DFT results

Q: What does DFT (PBEsol) give for B19 MoIr [Pmma]?
A: The lowest optical phonon at the zone centre (negative if imaginary) is 108.7 cm⁻¹, the mean linear thermal expansion coefficient at 300 K is 5.847 10⁻⁶/K, the mean Grüneisen parameter at 300 K is 2.189, the heat capacity at constant pressure at 300 K is 48.52 J/(mol K) and the entropy at 298.15 K is 63.58 J/(mol K).